Simulation summary

Cd₂Zn₅S₅Se₂ (space group R3m, no. 160) by PBEsol => mean atomic volume 21.7 Å³ per atom
In₃AlF₆ (space group Fm-3m, no. 225) by r2SCAN => mean atomic volume 16.9 Å³ per atom